NdMoBO6 [P21] by r²SCAN+rVV10 → rigidity modulus 44 GPa, E 117 GPa
ordered Cd0.5Hg0.5Te [P3m1] by DFT (PBEsol) → bulk modulus K 41 GPa
LiLa2RuO6 [R-3] by r²SCAN+rVV10 → E_hull (compound itself excluded from the hull) 6 meV/atom
Nb3ReCo2 [Fmm2] by PBEsol with the coupling to phonons → electronic specific heat coefficient γ 28.28 mJ/(mol K²)
HfMoN2(11-20) surface [P-6m2], film thickness 7.2 Å by DFT (LDA) (remark: doubtful: it includes the strain energy of another functional's geometry) → γ_surf 1.68 J/m2
In2NbMoS4 [Pmm2] by rev-vdW-DF2 → mean atomic volume 20.6 Å³ per atom
TlLaO2 [R-3m] by r²SCAN+rVV10 → calculated smallest direct gap 2.25 eV
CaMgSb [I4/mmm] by DFT (r2SCAN) → calculated density 3.87 g/cc, E_hull (compound itself excluded from the hull) 10 meV/atom, cohesive energy of the solid 2.98 eV per atom, DOS at the Fermi level 0.20 per eV per atom
Ga(H2PO2)3 [R-3c] by DFT (r2SCAN) → net magnetization 0.00 μB per atom
Rb2LiMoF6 [Fm-3m] by r²SCAN+U → calculated density 4.44 g/cc
Li4BO2I3 [Cm] by DFT (PBE) → mean atomic volume 25.1 Å³ per atom
Hf3C2As [P6_3/mmc], wavelength: 633, thickness: 10 by DFT (PBEsol) → minimum plasma frequency over polarization directions 2.76 eV, median-to-maximum ratio of the plasma frequencies along the three principal axes 1, reflectance at 633 nm 60 %, plasmonic quality factor −ε_1/ε_2 at 633 nm 0.18, color coordinate L* 76, CIELAB a* 5
rock-salt SrO [Fm-3m] by G0W0 with the Bethe-Salpeter equation (from r²SCAN) (remark: estimated for the indirect exciton, with the direct one at 5.24 eV) → calculated optical gap E_opt from G_0W_0 plus the Bethe-Salpeter equation 5.11 eV [lab value: band gap = 5.9 eV (rock-salt)]
GdWH8 [I4mm] by DFT (r2SCAN) → ΔE_f -0.18 eV per atom
K3AuO [Cmcm] by DFT (r2SCAN) → ΔE_f -0.80 eV per atom
Ba5P4 [Cmce] by r²SCAN+rVV10 → net magnetization 0.00 μB per atom